DFT results

1T-vanadium(IV) selenide (P-3m1) was studied in optB88-vdW (remark: the same as without the splitting, since it is a metal in optB88-vdW), where its highest Γ-point phonon frequency including LO-TO splitting equals 323 cm⁻¹. LiO4Ti2 spinel was studied in r2SCANh (remark: the same as without the splitting, since it is a metal in r²SCANh), where its highest Γ-point phonon frequency including LO-TO splitting equals 649 cm⁻¹. scheelite-type calcium molybdenum oxide was studied in RPBE, where its highest Γ-point phonon frequency including LO-TO splitting equals 871 cm⁻¹.